First-principles data

compound  symmetry  functional  remark  result
PoO2  Fm-3m  r²SCAN  -  unit cell volume 162.5 Å³; number of atoms in the cell 12
LaAuCu4  F-43m  PET-OMat-S (machine-learned potential)  -  volume of the conventional unit cell 387.2 Å³; number of atoms in the cell 24
CrSiS3  R-3  r²SCAN+rVV10  -  unit cell volume (hexagonal axes) 567.0 Å³; number of atoms in the cell 30; volume per atom 18.90 Å³
MgGaInO4  R3m  PBEsol  -  cell volume V (hexagonal axes) 244.5 Å³; number of formula units Z 3
ZrTe2O6  Pa-3  PBE0  -  unit cell volume (36 atoms) 702.7 Å³; volume per atom 19.52 Å³
Co5MnP  P4/mmm  HSE06  doubtful  volume of the conventional unit cell 88.38 Å³; number of formula units Z 1
IrRhPt10  I4/mmm  PBEsol  -  cell volume V (24 atoms) 355.7 Å³
KICl2  C2/c  SG4  -  cell volume V (16 atoms) 634.6 Å³
SiC  P-6m2  GFN1-xTB (tight binding)  -  unit cell volume 63.87 Å³; number of atoms in the cell 4
AuLi2CsS2  C2/m  PBE  -  unit-cell volume 394.6 Å³; number of atoms in the cell 12
Cu3CrF12  R-3c  r²SCAN+U  -  volume of the conventional unit cell (hexagonal axes) 1060 Å³; number of formula units Z 6
ScHoO2Br2  Amm2  r²SCAN+rVV10  -  unit cell volume 237.7 Å³; number of atoms in the cell 12